ZnAlSbS (R3m, #160) / HSE06 / calculated Eg (direct): 0.652 eV
SrCrF4 (I4/mcm) / r2SCAN+U / bulk modulus: 72 GPa
MgCu3 (P63/mmc) / r2SCAN / (ρλ)_max (worst transport axis): 10.7 ×10⁻¹⁶ Ω m²
(101) Y7GaCr8Te8O48 surface (P-1, #2) / r2SCAN+U (remark: may be polar) / surface energy per unit area: 1.30 J m⁻²
KHg2InF8 (P-1, #2) / r2SCAN / conduction-band effective mass: 0.55 m_e
Rb2ThI5Cl (I4mm) / r2SCAN+rVV10 / electron DOS effective mass: 2.0 m_e / CB effective density of states at room temperature: 6.8e+19 cm^-3 / energy separation to the next conduction band: 0.04 eV / effective mass (holes): 1.1 m_e / valence-band density-of-states effective mass: 3.5 m_e / effective valence band density of states (300 K): 1.7e+20 cm^-3
Rb3LiMg2Cl8 (P-3m1, #164) / HSE06 / calculated bandgap energy: 6.41 eV
ScFeCo2C (P4/mmm) / SOGGA / mean atomic volume: 10.6 A^3/atom
tetragonal perovskite lead titanium oxide / r2SCAN / maximum longitudinal piezoelectric stress coefficient: 3.67 C/m2 / highest longitudinal piezoelectric charge constant d: 105 pC/N / maximum shear piezoelectric coefficient d: 86.3 pC/N / magnitude of the hydrostatic piezoelectric strain constant: 72.1 pC/N / maximum longitudinal piezoelectric voltage coefficient g33*: 283 mV m/N / max. coupling kt²: 50.2 %
Fe3Rh4Si (I4/mmm, #139) / r2SCAN / elastic stiffness constant C11: 336 GPa / elastic stiffness constant C12: 150 GPa / elastic stiffness constant C13: 185 GPa / elastic stiffness constant C33: 269 GPa / elastic stiffness constant C44: 105 GPa / elastic stiffness constant C66: 113 GPa
RbNa(O2)2 (P-1, #2) / r2SCAN / spin splitting between the valence band edges: 0.49 eV / opposite-spin conduction band edge above the CBM: 3.84 eV
MgHf2Pt2 (P4/mbm) / r2SCAN / Vzz(Mg): 1.41 ×10²¹ V/m² / EFG asymmetry (Mg): 0.00 / unsigned quadrupole coupling constant (QCC) of Mg: 6.79 MHz / highest Mg NQR frequency: 2.04 MHz
LiSr2AgP2 (P-6m2, #187) / r2SCAN / mean atomic volume: 22.9 A^3/atom
MoW3Te8 (Imm2, #44), +2% (010) biaxial strain, out-of-plane dimension fixed / PBE0 / calculated bandgap energy: 1.72 eV
BaCu2SiSe3S (P1, #1) / r2SCAN+rVV10 / elastic stiffness constant C44: 11.1 GPa / elastic stiffness constant C55: 17.4 GPa / elastic stiffness constant C66: 22.5 GPa / elastic stiffness constant C14: 4.5 GPa / elastic stiffness constant C15: -1.7 GPa / elastic stiffness constant C16: 0.9 GPa
Pb3Ga3Ge2SbO14 (P321, #150) / r2SCAN / Pb 6s electron count per atom (filled states): 1.9 / occupied Pb 6s band center relative to the valence band maximum: -5.21 eV / Pb 6p electron count per atom (filled states): 0.8 / occupied Pb 6p band center relative to the valence band maximum: -2.91 eV / Ga 4s electron count per atom (filled states): 0.5 / occupied Ga 4s band center relative to the valence band maximum: -6.14 eV
Pm-3m PrCd(100) on P-4m2 AlInAs2(001) [zincblende (100)] / r2SCAN+rVV10 (remark: this method failed a lab check: work of separation) / separation work: 2.22 J m⁻²
monoclinic Ta2Se3 (10-1)/cubic perovskite RbGeI3 (110) / r2SCAN+rVV10 with HSE06 band edges (remark: this method failed a lab check: a barrier's change between two metals on one substrate) / Schottky barrier Φn: -0.04 eV / Schottky barrier Φp: 0.39 eV
AgIn3P2Se2 (P-4m2), (001) surface / r2SCAN / surface ionisation energy: 5.95 eV
Li4AgAu3S4 (C2/m, #12) / PBEsol (remark: doubtful) / mean clamped-ion dielectric constant: 6.679 / zero-frequency electronic refractive index (directional average): 2.584
NiSiSe3 (C2/m, #12), at 600 kelvin / r2SCAN+rVV10 / phonon thermal conductivity (κph): 4.2 W/(m K) / κL (isotopically pure): 4.3 W/(m K) / lattice thermal conductivity at a grain size of 100 nm: 3.4 W/(m K) / thermal diffusivity α (lattice only): 2.4 mm²/s / isochoric heat capacity Cv: 1.77 MJ/(m³ K) / anharmonic phonon linewidth as a percentage of phonon frequency (weighted by heat capacity): 2.2
YWFe6Co5 (Imm2, #44) / r2SCAN / Vzz(Y): -1.81 ×10²¹ V/m² / EFG asymmetry (Y): 0.17 / Vzz(W): -14.1 ×10²¹ V/m² / EFG asymmetry (W): 0.18
Pmc21 ScAlN2(110) [wurtzite (10-10)] on P4/nmm CaHI(001) / r2SCAN+rVV10 / separation work: 0.37 J m⁻² / minimum distance across the interface d_min: 3.05 Å / dipole potential step across the interface: 0.20 eV
Mn4RhS8 (C2/m, #12) / r2SCAN / rms vibrational amplitude of S in the a direction at 298 K: 0.088 Å / square root of the b-axis mean-square displacement of S at 298 K: 0.082 Å / u_rms,∥c(S, 298 K): 0.086 Å
TiPt6Cu3 (P2_1/m, #11) / r2SCAN / (ρλ)_max (worst transport axis): 19.6 ×10⁻¹⁶ Ω m²
Ta2VO6 (P42/mnm) / r2SCAN+U+rVV10 / ρ: 8.15 g/cc / decomposition energy ΔEd (compound minus competing phases): -59 meV atom⁻¹
Sn(OH)Cl3·3H2O (P2_1/c, #14) / r2SCAN+rVV10 / Vzz(Sn): 4.26 ×10²¹ V/m² / EFG asymmetry (Sn): 0.85
Cd2TeS (R3m, #160) / r2SCAN+rVV10 and r2SCAN (remark: signs depend on the cell's orientation) / piezoelectric matrix element d15 (strain-charge form): -4.7 pC/N / piezoelectric matrix element d22 (strain-charge form): -2.7 pC/N / piezoelectric matrix element d31 (strain-charge form): -1.9 pC/N / piezoelectric matrix element d33 (strain-charge form): 5.3 pC/N
NH4NaMnP2O7·3H2O (Cc, #9) / r2SCAN+U shifted to the HSE06 gap / E_onset (direct absorption, α = 1/μm): 6.56 eV / calculated absorption onset relative to the band gap: 1.29 eV / E_onset (direct absorption, α = 10/μm): 7.82 eV / optical absorption coefficient for vertical transitions at a wavelength of 589 nm: 0.00 per μm / ideal solar cell efficiency η (thickness L = 0.5 μm, direct absorption): 0.0 %
GeBi2Te4 (R-3m, #166), Ti substituting for Bi, substituted fraction x = 1/8 / rVV10 / substitution energy E_sub: -0.44 eV
(110) VCrFeSi surface (F-43m, #216), 4.0-Å-thick slab / r2SCAN+SOC (remark: doubtful) / net magnetization: 0.72 μ_B/atom
Fe6Co (R-3) / r2SCAN / plasma energy ħω_p: 6.15 eV / Fermi velocity vF (rms): 5.10 ×10⁵ m/s / figure of merit ρ0λ: 9.02 ×10⁻¹⁶ Ω m² / plasma frequency along the direction where it is lowest: 6.11 eV / ωp,max: 6.22 eV / resistivity scaling figure of merit ρλ for the best axis: 8.97 ×10⁻¹⁶ Ω m²